Computed values

HSEsol predicts that a (001) slab of S3SnSr2 [C2/c, No. 15] (4.0 Å film) has a calculated band gap Eg of 1.5 eV. DFT-HSE06 gives GeVO4 [Cmmm] a calculated band gap Eg of 3.0 eV. DFT-r2SCAN gives BaInPdZn [R3m, No. 160] a calculated band gap Eg of 0.0 eV. DFT-HSE06 gives O20Sn9Ti [C2/m, No. 12] a calculated band gap Eg of 3.4 eV.